Computed values

r²SCAN run on LiAlAs2O7 (C2), at 600 K finished: frequency below which heat is carried (50%) = 85 cm-1, frequency below which heat is carried (90%) = 322 cm-1
r²SCAN run on CaGeSeO6 (P-31c), at 300 K finished: frequency below which heat is carried (50%) = 95 cm-1, frequency below which heat is carried (90%) = 203 cm-1
r²SCAN run on beta-cadmium diphosphide (P43212, #96), T/K = 300 finished: frequency below which heat is carried (50%) = 32 cm-1, frequency below which heat is carried (90%) = 58 cm-1
r2SCAN+U run on MnSnTeO6 (P-31c), at 300 K finished: frequency below which heat is carried (50%) = 70 cm-1, frequency below which heat is carried (90%) = 194 cm-1